First-principles data

## MnSiO3 (I4_1/a)
r2SCAN+U results
calculated direct gap Eg^dir: 3.21 eV

## Rb2Tl2HgBr6 (C2/m)
r2SCAN+rVV10 results
calculated direct gap Eg^dir: 2.20 eV
calculated Eg (with SOC): 2.14 eV

## Cs2AgAuBr2Cl4 (I4/mmm)
HSE results
calculated direct gap Eg^dir: 1.10 eV
calculated Eg (with SOC): 1.03 eV
calculated minimum vertical band gap in the presence of SOC: 1.15 eV

## AlHF2 (C2/c)
HSE results
calculated direct gap Eg^dir: 7.56 eV

## BaAl2Ge2O8 (P2_1/c)
r²SCAN results
calculated direct gap Eg^dir: 4.78 eV

## K2Na2Eu4Nb2O13 (C2/c)
HSE results
calculated direct gap Eg^dir: 3.25 eV

## FrRbBr2 (R-3m)
HSE results
calculated direct gap Eg^dir: 5.22 eV
calculated Eg (with SOC): 5.01 eV
calculated minimum vertical band gap in the presence of SOC: 5.01 eV

## wurtzite AlSb (P6_3mc)
HSE results
calculated direct gap Eg^dir: 1.64 eV
calculated Eg (with SOC): 1.41 eV
calculated minimum vertical band gap in the presence of SOC: 1.41 eV
experimental value: AlSb (F-43m): smallest direct gap = 2.22 eV (300 K); AlSb (zincblende, F-43m): band gap = 1.63 eV

## NaLa3GeS3 (I4_132)
HSE results
calculated direct gap Eg^dir: 0.39 eV
calculated Eg (with SOC): 0.15 eV

## K6SrBr8 (Fm-3m)
HSE results
calculated direct gap Eg^dir: 5.79 eV
calculated Eg (with SOC): 5.61 eV
calculated minimum vertical band gap in the presence of SOC: 5.61 eV

## Ni3Ti2Te3O16 (Cm)
HSE results
calculated direct gap Eg^dir: 2.09 eV
calculated Eg (with SOC): 2.09 eV

## SrV2F6 (P-31m)
HSE results
calculated direct gap Eg^dir: 3.65 eV

## BaIn2Te4 (Cccm)
HSE results
calculated direct gap Eg^dir: 1.90 eV
density: 5.37 g/cc
formation energy with respect to competing phases: -55 meV atom⁻¹

## SrPa2Se6 (P-31m)
HSE results
calculated direct gap Eg^dir: 2.40 eV
calculated Eg (with SOC): 2.15 eV
calculated minimum vertical band gap in the presence of SOC: 2.15 eV

## CoO(OH) (Pnma)
HSE results
calculated direct gap Eg^dir: 4.18 eV

## Li3Sr2PaSe6 (C2/m)
HSE results
calculated direct gap Eg^dir: 2.75 eV
calculated Eg (with SOC): 2.68 eV
calculated minimum vertical band gap in the presence of SOC: 2.68 eV